Simulation summary

compound  symmetry  case  method  remark  result  measured
O5 Sr1 Te1 Zn1  No. 15  conduction-band electrons  HSE06 + spin-orbit coupling  -  S at carrier concentration 1e+18 cm⁻³ and T = 900 K -511 μV/K; S at carrier concentration 1e+19 cm⁻³ and T = 900 K -315 μV/K; S at carrier concentration 1e+20 cm⁻³ and T = 900 K -138 μV/K  -
chalcopyrite zinc germanium nitride  -  (110) face, outermost layer N, subsurface ZnGe, from the bulk band edges  r2SCAN  -  surface ionization energy 6.18 eV  -
spinel MnRh₂O₄  -  -  r2SCAN+U  -  AFM–PM transition temperature T_N 36 K; mean-field critical temperature 46 K; paramagnetic Curie–Weiss temperature -32 K; bandwidth of the spin-wave dispersion 4.9 meV; largest spin-wave velocity 1.9 km s⁻¹  Néel temperature = 15 K, Curie-Weiss temperature = -25 K (spinel)
Al5 Ga1 Rh6  No. 65  (021) face, outermost layer Ga, subsurface Rh  r2SCAN  -  E_vac − E_F 4.58 eV  -
O5 Sr3 Zn2  No. 71  -  vdW-DF2  -  cell volume per atom 15.7 Å^3/atom  -
Ge1 Te2 Ti6  No. 189  -  r2SCAN  -  interband imaginary permittivity ε″ at 3 eV 11; interband imaginary permittivity ε″ at 5 eV 10  -
Cr1 O13 Pb4 Sb3  No. 160  -  r2SCAN+U  -  splitting between the top valence band and the next same-spin band 0.05 eV  -
Al2 Hf1 Pd9  No. 123  -  r2SCAN  -  reflectance at 450 nm 64 %; reflectance at 550 nm 60 %; reflectance at 633 nm 57 %; reflectance at 650 nm 57 %  -
Ge1 Pd2  No. 139  -  r2SCAN  -  electric field gradient (EFG) V_zz at palladium nuclei 2.42 ×10²¹ V/m²; electric field gradient asymmetry η at the palladium nucleus 0.00; absolute value of the nuclear quadrupole coupling constant of palladium 38.5 MHz; highest NQR transition frequency for Pd 11.6 MHz; electric field gradient (EFG) V_zz at germanium nuclei -4.05 ×10²¹ V/m²; electric field gradient asymmetry η at the germanium nucleus 0.00  -
Al5 As3 Ga2 P4  No. 160  -  PBEsol  -  electron effective mass 0.34 mₑ  -
As1 Ba1 Ca1 Mg1 P1  No. 36  vacant magnesium site  HSE06  further charges may be stable  charge-state transition level (4+/3+) referenced to the VBM 0.12 eV; charge-state transition level (4+/3+) under the CBM 1.19 eV; charge-state transition level (3+/2−) referenced to the VBM 0.15 eV; charge-state transition level (3+/2−) under the CBM 1.17 eV  -
antifluorite potassium chloroplatinate  -  sulfur at the chlorine position  r2SCAN+rVV10 with HSE06 band edges  -  number of singly occupied orbitals in the +1 charge state 2; number of singly occupied orbitals in the 0 charge state 1; number of singly occupied orbitals in the -1 charge state 0.00  -
Fe2 Mo1 W1  No. 160  -  PBEsol  -  bulk modulus 289 GPa  -
Au2 Fe3 Ho1  No. 191  on the lattice of HoFe3Cu2  PBEsol+DMFT  -  largest lasting magnetic moment of any d shell in the paramagnetic regime 1.434 Bohr magnetons; maximum equal-time d-shell moment 2.176 Bohr magnetons; quasiparticle mass renormalisation 3.189  -
C₂₀H₂₀F₄N₈O₁₀  No. 2  -  r2SCAN+rVV10 shifted to the HSE06 gap  -  photon energy at which the direct absorption coefficient reaches 1 μm⁻¹ 4.33 eV; computed absorption onset energy minus bandgap 0.02 eV; photon energy at which the direct absorption coefficient reaches 10 μm⁻¹ 4.49 eV; α at 589 nm (direct transitions only) 0.00 per μm; theoretical maximum power conversion efficiency of a 0.5 μm thick solar cell from direct absorption 0.0 %  -
Ge1 La2 N1 Sr1  No. 123  -  r2SCAN+rVV10  -  Sr 4d partial density of states at the Fermi level per eV per Sr atom 0.32; La 5d partial density of states at the Fermi level per eV per La atom 0.72; La 4f partial density of states at the Fermi level per eV per La atom 0.080; Ge 4s partial density of states at the Fermi level per eV per Ge atom 0.008; Ge 4p partial density of states at the Fermi level per eV per Ge atom 0.12; N 2p partial density of states at the Fermi level per eV per N atom 0.031  -